DFT results

We ran PET-OMat-S (machine-learned potential) on In3Sn (Cm) and found that its unit-cell volume is 249.1 Å³, its number of formula units Z is 2 and its volume per atom is 31.14 Å³. When triclinic C$_{16}$H$_{4}$Cl$_{4}$N$_{4}$ (P$\bar{1}$) is calculated with r2SCAN+D3(BJ)-ATM, the cell volume V (28 atoms) is 354.9 Å³. We ran PBE on HfCrN2 (Pmm2) and found that its unit cell volume is 40.25 Å³ and its number of formula units Z is 1. When cubic Rb$_{3}$N (Pm$\bar{3}$m) is calculated with PBEsol, the unit cell volume is 197.0 Å³ and the number of formula units Z is 1. When CuPt-ordered InGaSb2 (R3m) is calculated with r2SCAN, the cell volume (hexagonal axes) is 384.7 Å³ and the number of formula units Z is 3. When tetragonal Zr$_{3}$PbO$_{8}$ (I$\bar{4}$2m) is calculated with r2SCAN, the unit-cell volume is 281.8 Å³ and the number of atoms in the cell is 24. When rhombohedral Ba$_{3}$ScSb$_{3}$ (R3c) is calculated with r2SCAN+rVV10, the conventional cell volume (hexagonal axes) is 1490 Å³ and the number of atoms in the cell is 42. We ran PBEsol on Mg3ZnSTe3 (R3m) and found that its cell volume (hexagonal axes) is 697.3 Å³ and its number of formula units Z is 3. When K2Bi2SnS6 (C2/m) is calculated with r2SCAN+rVV10, the unit cell volume is 610.1 Å³ and the number of atoms in the cell is 22. We ran r2SCAN on orthorhombic Nb$_{3}$ZnC (Cmcm) and found that its cell volume V (Z = 4) is 296.8 Å³. We ran PET-OMat-S (machine-learned potential) on Li4CuBr5 (R3m) and found that its volume of the conventional unit cell (hexagonal axes, Z = 3) is 746.6 Å³ and its volume per atom is 24.89 Å³. We ran HSE06 on C40 niobium disilicide and found that its unit cell volume (Z = 3) is 129.8 Å³ and its volume per atom is 14.43 Å³. We ran r2SCAN on orthorhombic LuHf$_{3}$Rh$_{2}$ (Fmm2) and found that its volume of the unit cell (24 atoms) is 482.4 Å³. We ran HISS on tetragonal CaSn$_{2}$S$_{3}$ (I4/mmm) and found that its cell volume V is 289.5 Å³ and its number of formula units Z is 2. We ran PET-OMat-S (machine-learned potential) on orthorhombic CoPt$_{2}$Ni$_{9}$ (Cmmm) and found that its unit-cell volume (24 atoms) is 280.6 Å³. When hexagonal RbSrCO$_{3}$F (P$\bar{6}$m2) is calculated with SevenNet-0 (machine-learned potential), the volume of the unit cell (Z = 1) is 121.0 Å³.